Simulation summary

Within DFT-r2SCAN, Y6AgIn5 (space group Cmmm) is found to have a distance from yttrium to the furthest atom in its first coordination sphere of 3.797 Å.